Ca$_2$Au$_7$Ga$_2$ (space group C2/m) by r2SCAN -> energy above the convex hull 75 meV atom⁻¹, cohesive energy E$_c$ 3.56 eV per atom, DOS at E$_F$ 0.34 per eV per atom, unenhanced Sommerfeld coefficient γ 8.8 mJ/(mol K²), density ρ 11.72 g cm⁻³, E$_{form}$ (SOC) -0.496 eV per atom
NiPt$_3$ (space group C2/m) by r2SCAN -> energy above the convex hull 22 meV atom⁻¹, cohesive energy E$_c$ 5.50 eV per atom, DOS at E$_F$ 0.86 per eV per atom, unenhanced Sommerfeld coefficient γ 8.08 mJ/(mol K²), density ρ 18.56 g cm⁻³, E$_{form}$ (SOC) -0.069 eV per atom
Pd3Au2Al4 (space group C2/m) by r2SCAN -> energy above the convex hull 99 meV atom⁻¹, cohesive energy E$_c$ 4.35 eV per atom, DOS at E$_F$ 0.23 per eV per atom, unenhanced Sommerfeld coefficient γ 4.86 mJ/(mol K²), density ρ 10.09 g cm⁻³, E$_{form}$ (SOC) -0.636 eV per atom
Cs3Ag2CoCl9 (space group P-3m1) by r2SCAN+U+rVV10 -> energy above the convex hull 28 meV atom⁻¹, DOS at E$_F$ 0.27 per eV per atom, unenhanced Sommerfeld coefficient γ 9.4 mJ/(mol K²), density ρ 4.24 g cm⁻³
Mn$_3$InC (space group Pm$\bar{3}$m) by r2SCAN -> isochoric heat capacity C$_V$ at T = 50 K 24.5 J/(mol K), isochoric heat capacity C$_V$ at T = 100 K 63.0 J/(mol K), isochoric heat capacity C$_V$ at T = 200 K 95.0 J/(mol K), isochoric heat capacity C$_V$ at T = 298 K 107.5 J/(mol K), isochoric heat capacity C$_V$ at T = 600 K 119.5 J/(mol K), isochoric heat capacity C$_V$ at T = 1000 K 123.0 J/(mol K)
Cs$_4$RbCa$_3$Br$_{12}$ (space group Im$\bar{3}$m) by r2SCAN+rVV10 -> energy above the convex hull 97 meV atom⁻¹, cohesive energy E$_c$ 3.43 eV per atom, DOS at E$_F$ 0.77 per eV per atom, unenhanced Sommerfeld coefficient γ 36.4 mJ/(mol K²), density ρ 3.59 g cm⁻³
Y$_4$Fe$_3$CoB$_4$ (space group Pmm2) by PBEsol+DMFT at 600 K with a fixed double counting -> spectral weight on magnetic ions normalised to the total at the poorer edge of the DMFT energy gap, assigned 0 if there is no gap or a broad band sets it 0.00 %, electronic heat capacity coefficient by DMFT 42 mJ/(mol K²)
melt-quenched amorphous SiO$_2$–Al$_2$O$_3$ (72.6 mol% SiO$_2$, 27.4 mol% Al$_2$O$_3$) by r2SCAN+rVV10 (remark: a learned potential made the glass) -> S$_{vib}$(300 K) 1.70 k_B per atom, vibrational zero-point energy 99.1 meV atom⁻¹